Calculated properties

We ran r2SCAN on NbNiAl in Amm2 and found that its hull distance is 32 meV/atom, its atomisation energy per atom is 5.36 eV/atom, its D(E$_{F}$) is 0.76 per eV per atom, its band value of the electronic specific heat coefficient is 5.37 mJ/(mol K²) and its density is 7.02 g/cm3.
When Mn$_{2}$TiSe$_{3}$ in Pm is calculated with r²SCAN+rVV10, the hull distance is 154 meV/atom, the atomisation energy per atom is 4.23 eV/atom, the D(E$_{F}$) is 0.34 per eV per atom, the band value of the electronic specific heat coefficient is 4.74 mJ/(mol K²) and the density is 5.38 g/cm3.
When Ag5Al6 in C2/m is calculated with r2SCAN, the hull distance is 28 meV/atom, the atomisation energy per atom is 3.27 eV/atom, the D(E$_{F}$) is 0.29 per eV per atom, the band value of the electronic specific heat coefficient is 7.5 mJ/(mol K²) and the density is 6.44 g/cm3.
We ran r2SCAN on FePd$_{4}$Cu$_{5}$ in P4/mmm and found that its hull distance is 71 meV/atom, its atomisation energy per atom is 4.12 eV/atom, its D(E$_{F}$) is 0.37 per eV per atom, its band value of the electronic specific heat coefficient is 8.8 mJ/(mol K²) and its density is 10.23 g/cm3.
We ran r2SCAN on Sc$_{4}$HfIn$_{5}$ in P4/mmm and found that its hull distance is 1 meV/atom, its atomisation energy per atom is 3.94 eV/atom, its D(E$_{F}$) is 0.50 per eV per atom, its band value of the electronic specific heat coefficient is 11.8 mJ/(mol K²), its density is 7.03 g/cm3 and its DFT+SOC formation energy is -0.500 eV/atom.
We ran r²SCAN+rVV10 on Ag$_{4}$MnTe$_{4}$ in I$\bar{4}$2m and found that its hull distance is 108 meV/atom, its atomisation energy per atom is 2.99 eV/atom, its D(E$_{F}$) is 0.53 per eV per atom, its band value of the electronic specific heat coefficient is 11.25 mJ/(mol K²), its density is 6.49 g/cm3 and its DFT+SOC formation energy is -0.083 eV/atom.
We ran r2SCAN on Y$_{3}$Ni$_{7}$Pd$_{2}$ in R$\bar{3}$m and found that its hull distance is 57 meV/atom, its atomisation energy per atom is 4.86 eV/atom, its D(E$_{F}$) is 0.83 per eV per atom, its band value of the electronic specific heat coefficient is 23.4 mJ/(mol K²) and its density is 8.23 g/cm3.
When PdPt$_{3}$In in Pnma is calculated with r2SCAN, the hull distance is 20 meV/atom, the atomisation energy per atom is 5.07 eV/atom, the D(E$_{F}$) is 0.86 per eV per atom, the band value of the electronic specific heat coefficient is 10.10 mJ/(mol K²), the density is 16.81 g/cm3 and the DFT+SOC formation energy is -0.335 eV/atom.
When RhIr$_{2}$Pt in Pmm2 is calculated with r2SCAN, the hull distance is 26 meV/atom, the atomisation energy per atom is 6.34 eV/atom, the D(E$_{F}$) is 0.99 per eV per atom, the band value of the electronic specific heat coefficient is 9.32 mJ/(mol K²), the density is 19.77 g/cm3 and the DFT+SOC formation energy is -0.005 eV/atom.
When Mg$_{2}$Ir$_{2}$P in P4/mbm is calculated with r2SCAN, the hull distance is 116 meV/atom, the atomisation energy per atom is 4.70 eV/atom, the D(E$_{F}$) is 0.47 per eV per atom, the band value of the electronic specific heat coefficient is 5.55 mJ/(mol K²), the density is 9.63 g/cm3 and the DFT+SOC formation energy is -0.468 eV/atom.
We ran r2SCAN on V$_{3}$Cr$_{2}$ in I4/mmm and found that its hull distance is 19 meV/atom, its atomisation energy per atom is 4.18 eV/atom, its D(E$_{F}$) is 0.96 per eV per atom, its band value of the electronic specific heat coefficient is 11.25 mJ/(mol K²) and its density is 6.75 g/cm3.
When TiNbC in R$\bar{3}$m is calculated with r2SCAN, the hull distance is 70 meV/atom, the atomisation energy per atom is 6.87 eV/atom, the D(E$_{F}$) is 0.54 per eV per atom, the band value of the electronic specific heat coefficient is 3.84 mJ/(mol K²) and the density is 6.17 g/cm3.
We ran r2SCAN on CaP3 in P-1 and found that its hull distance is 0.0 meV/atom, its atomisation energy per atom is 3.81 eV/atom, its D(E$_{F}$) is 0.004 per eV per atom, its band value of the electronic specific heat coefficient is 0.04 mJ/(mol K²) and its density is 2.72 g/cm3.
We ran r2SCAN on SrNi5Zn7 in Imm2 and found that its hull distance is 58 meV/atom, its atomisation energy per atom is 2.92 eV/atom, its D(E$_{F}$) is 0.39 per eV per atom, its band value of the electronic specific heat coefficient is 11.8 mJ/(mol K²) and its density is 7.71 g/cm3.
When La$_{8}$GeAs$_{3}$Te$_{4}$ in R$\bar{3}$m is calculated with r²SCAN+rVV10, the hull distance is 0.0 meV/atom, the atomisation energy per atom is 5.38 eV/atom, the D(E$_{F}$) is 0.41 per eV per atom, the band value of the electronic specific heat coefficient is 15.5 mJ/(mol K²), the density is 6.28 g/cm3 and the DFT+SOC formation energy is -1.812 eV/atom.
We ran r2SCAN on Mg$_{6}$PdZn$_{5}$ in P2/m and found that its hull distance is 52 meV/atom, its atomisation energy per atom is 2.01 eV/atom, its D(E$_{F}$) is 0.28 per eV per atom, its band value of the electronic specific heat coefficient is 7.9 mJ/(mol K²) and its density is 4.72 g/cm3.